Computed values

Q: What does r2SCAN give for Sr2Ca2Ag15 (No. 166)?
A: The interband ε2 (3 eV) is 3.1 and the interband ε2 (5 eV) is 4.0.

Task: estimate the r2SCAN result for BaIrAl2 (R-3m).
Answer: interband ε2 (3 eV) 5.6 and interband ε2 (5 eV) 5.8

Q: What does r2SCAN give for TaPd6Cu (No. 123)?
A: The interband ε2 (0.5 eV) is 28, the interband ε2 (0.75 eV) is 18, the interband ε2 (1 eV) is 22, the interband ε2 (1.25 eV) is 27, the interband ε2 (1.5 eV) is 33 and the interband ε2 (2 eV) is 44.

Task: estimate the r2SCAN result for Pd15Zn4Sb (No. 123).
Answer: interband ε2 (0.5 eV) 138, interband ε2 (0.75 eV) 68, interband ε2 (1 eV) 39, interband ε2 (1.25 eV) 27, interband ε2 (1.5 eV) 23 and interband ε2 (2 eV) 21

Q: What does r2SCAN give for Ag6Zn5 (C2/m)?
A: The interband ε2 (3 eV) is 6.9 and the interband ε2 (5 eV) is 3.0.

Task: estimate the r2SCAN result for PaAs2 (No. 129).
Answer: interband ε2 (0.5 eV) 21, interband ε2 (0.75 eV) 17, interband ε2 (1 eV) 16, interband ε2 (1.25 eV) 16, interband ε2 (1.5 eV) 18 and interband ε2 (2 eV) 27

Q: What does r2SCAN give for LaRu2Al10 (No. 63)?
A: The interband ε2 (3 eV) is 20 and the interband ε2 (5 eV) is 11.

Task: estimate the r2SCAN result for SrScMg4 (F-43m).
Answer: interband ε2 (3 eV) 14 and interband ε2 (5 eV) 1.8

Task: estimate the r2SCAN result for FePd4Cu3 (No. 123).
Answer: interband ε2 (0.5 eV) 27, interband ε2 (0.75 eV) 40, interband ε2 (1 eV) 47, interband ε2 (1.25 eV) 50, interband ε2 (1.5 eV) 43 and interband ε2 (2 eV) 23

Task: estimate the r2SCAN result for Ca5AuIn4 (No. 123).
Answer: interband ε2 (3 eV) 7.3 and interband ε2 (5 eV) 4.5

Task: estimate the r2SCAN result for BaSr2Ga2Al3 (No. 194).
Answer: interband ε2 (0.5 eV) 28, interband ε2 (0.75 eV) 32, interband ε2 (1 eV) 38, interband ε2 (1.25 eV) 27, interband ε2 (1.5 eV) 18 and interband ε2 (2 eV) 23

Task: estimate the r2SCAN result for Mg8Rh2Au (No. 12).
Answer: interband ε2 (0.5 eV) 75, interband ε2 (0.75 eV) 60, interband ε2 (1 eV) 33, interband ε2 (1.25 eV) 26, interband ε2 (1.5 eV) 19 and interband ε2 (2 eV) 16

Task: estimate the r2SCAN result for Ba2ScMg3Sn4 (P-4m2).
Answer: interband ε2 (0.5 eV) 16, interband ε2 (0.75 eV) 7.6, interband ε2 (1 eV) 6.2, interband ε2 (1.25 eV) 8.6, interband ε2 (1.5 eV) 14 and interband ε2 (2 eV) 18

Task: estimate the r2SCAN result for ruthenium monohydride (No. 225).
Answer: interband ε2 (3 eV) 8.8 and interband ε2 (5 eV) 7.7

Task: estimate the r2SCAN result for Ca2Pd3ZnGe4 (No. 115).
Answer: interband ε2 (3 eV) 6.4 and interband ε2 (5 eV) 6.9

Task: estimate the r²SCAN+rVV10 result for Ba4NTe2 (No. 139).
Answer: interband ε2 (0.5 eV) 18, interband ε2 (0.75 eV) 5.1, interband ε2 (1 eV) 1.7, interband ε2 (1.25 eV) 1.1, interband ε2 (1.5 eV) 1.5 and interband ε2 (2 eV) 0.99